Calculations on InScB2N4 (space group I-42m) with r²SCAN yield a frequency of the lowest Γ-point optical mode (negative values denote imaginary frequencies) of 213.9 1/cm, an orientationally averaged electronic relative permittivity ε_r,∞ of 7.104, a long-wavelength refractive index n_∞ averaged over polarisation directions of 2.665 and an extraordinary minus ordinary refractive index of 0.386.
Calculations on K2AmCl8 (space group C2/m) with r²SCAN+rVV10 yield a magnitude of m_s(Am) with SOC of 4.87 μB and a net spin magnetic moment including spin–orbit interaction of 4.85 μB per formula unit.
With r²SCAN+rVV10, we obtain for CrMo₆Ta (space group #8) (remark: doubtful: it includes the strain energy of another functional's geometry) an E − E(Cmmm ordering) of -5.923 meV atom⁻¹.
Calculations on a (123) slab of Ba₆F₂₆Mg₇ (space group #71) (F-terminated, with 2 F, F, 2 F, MgF₅, Mg and Ba₃Mg₂F₂ beneath) with r²SCAN yield a Δz of surface F (positive away from the slab center) of -0.33 Å.
Calculations on Br₄C₄S₃ (space group #2) (at p = 1 GPa) with DFT-LDA (remark: doubtful) yield an electron band mass of 1.62 m_0.
With r²SCAN, we obtain for InMg₂NbO₆ (space group #146) a static relative permittivity of 16.7.
Calculations on MoO₁₂Y₆ (space group #148) (-1.5% axial strain in the [11-20] direction) with r²SCAN yield a theoretical electronic band gap of 2.62 eV.
With r²SCAN shifted to the HSE06 gap, we obtain for IrO₄Rb₄ (space group #12) a theoretical absorption onset energy minus bandgap of 0.09 eV, a direct optical absorption onset E_onset at 10 μm⁻¹ of 4.01 eV, a direct optical absorption coefficient α at λ = 589 nm of 0.00 per μm and an ideal PCE at 0.5 μm absorber thickness (direct transitions only) of 5.5 %.
Calculations on BaLa₂MgS₅ (space group #140) with r²SCAN yield a direction-averaged hole mass m_h (harmonic mean) of 0.754 m_0.
With r²SCAN, we obtain for MoN₄Zn₃ (space group #121) a calculated density of 6.00 g cm⁻³ and an E_coh per atom of 4.00 eV/atom.
With HSE, we obtain for hR24-B₃W (space group #166) an E_form of -0.31 eV/atom.
Calculations on the (010) surface of Hf6CoPd2 (space group Amm2) (13.7 Å film) with HSE yield a vacuum work function of 4.26 eV.
Calculations on In₂Se₂Te (space group #109) with r²SCAN+rVV10 yield a m_e* in the ab plane of 0.20 m_0 and an electron m* (∥ c) of 0.21 m_0.
Calculations on FeAsP (space group Pmn21) with r²SCAN yield a highest infrared-active longitudinal optical mode frequency of 486 1/cm.
With r²SCAN, we obtain for Ag₂F₄Mg (space group #139) a mean Bader atomic volume of silver of 18.9 Å3, a mean Bader atomic volume of magnesium of 4.2 Å3 and a mean Bader atomic volume of fluorine of 12.5 Å3.
Calculations on LaNi₂ScSn₂ (space group #164) with r²SCAN yield a reflectance at 450 nm of 44 %, a reflectance at 550 nm of 42 %, a reflectance at 633 nm of 41 % and a reflectance at 650 nm of 41 %.